Within r²SCAN, Fe6ZnGe in P-6m2 is found to have an ε″ (interband, 0.5 eV) of 75, an ε″ (interband, 0.75 eV) of 48, an ε″ (interband, 1 eV) of 34, an ε″ (interband, 1.25 eV) of 27, an ε″ (interband, 1.5 eV) of 27 and an ε″ (interband, 2 eV) of 22.